Computed values

Ta5Zr (No. 10)
functional: PBEsol
lattice parameter along the a axis: 4.707 angstrom
cell length b: 3.301 angstrom
c-axis lattice parameter: 7.444 angstrom
D_calc: 15.07 g/cm^3
mean nearest-neighbor separation: 2.826 angstrom
mean nearest-neighbour (NN) distance of zirconium for a coordination number of 8: 2.916 angstrom

PtIrTiMg (No. 119)
functional: r²SCAN
lattice parameter along the a axis: 4.165 angstrom
c-axis lattice parameter: 6.921 angstrom
D_calc: 12.71 g/cm^3
mean nearest-neighbor separation: 2.708 angstrom

Y8GeP3Te4 (No. 166)
functional: r²SCAN
lattice parameter along the a axis: 8.313 angstrom
c-axis lattice parameter: 21.15 angstrom

rhodochrosite (MnCO3) (R-3c)
functional: PBE0
lattice parameter along the a axis: 4.775 angstrom
c-axis lattice parameter: 15.732 angstrom
experiment: a = 4.78, c = 15.67 Å (rhodochrosite)

RbClF (I4/mmm)
functional: r²SCAN
lattice parameter along the a axis: 3.981 angstrom
c-axis lattice parameter: 18.72 angstrom
D_calc: 3.133 g/cm^3
mean nearest-neighbor separation: 2.420 angstrom
mean nearest-neighbour (NN) distance of rubidium for a coordination number of 5: 2.817 angstrom

SnGeSi4 (I-4m2), Sb substituting for Sn, 1 in 5
functional: r²SCAN
lattice parameter along the a axis: 3.986 angstrom
c-axis lattice parameter: 17.11 angstrom
average distance from the dopant site to its 4 nearest neighbors: 2.586 angstrom
change in average atomic volume: -0.291 %

ordered Mg0.25Cd0.75Se0.25S0.25Te0.5 (No. 6)
functional: r²SCAN
lattice parameter along the a axis: 7.616 angstrom
cell length b: 4.433 angstrom
c-axis lattice parameter: 7.623 angstrom
D_calc: 4.966 g/cm^3
mean nearest-neighbor separation: 2.630 angstrom
interaxial angle β in the conventional cell: 109.0 degrees

PtTiS3Te (No. 156)
functional: r²SCAN+rVV10
lattice parameter along the a axis: 3.607 angstrom
c-axis lattice parameter: 11.30 angstrom
D_calc: 6.084 g/cm^3
mean nearest-neighbor separation: 2.480 angstrom